| formula | symmetry | case | functional | m_h* (harmonic average over directions) [m_0] |
|---|---|---|---|---|
| wurtz-stannite AgCd2GaS4 | - | ε_biax = -4.5% in the (001) plane, all other strains zero | PBEsol+D3(BJ) | 0.420 |
| InAl3AsSb3 | R3m | - | OFR2 | 0.161 |